Computed values

crystal & method & unit-cell volume [Å³] & number of formula units Z \\
\hline
H-phase Ti$_{2}$CS & RPBE & 102.7 & 2 \\